Computed values

revTPSS run on IrZn15 [P-6m2] finished: net magnetic moment = 0.00 μB/formula unit
r²SCAN run on HoNiSb [F-43m] (remark: 4f moments left out) finished: net magnetic moment = 0.00 μB/formula unit